Computed values

According to r²SCAN (on a learned potential's structures, which DFT didn't relax again where its forces were small, with any size correction from that potential's own relaxations), alpha-PbO₂ (ion: Cu, by: interstitial, directions: 1) (remark: here with no correction for the supercell's size) has an interstitial Cu migration barrier along the lowest-energy path of 0.47 eV.